DFT results

monoclinic CaLu₂Po₄ [P2/m, #10] by r2SCAN+rVV10 → net spin moment 0.00 μB per atom